Computed values

RbKTl2O2 (No. 8) / r2SCAN meta-GGA / unit-cell volume 296.6 Å³ / number of formula units Z 2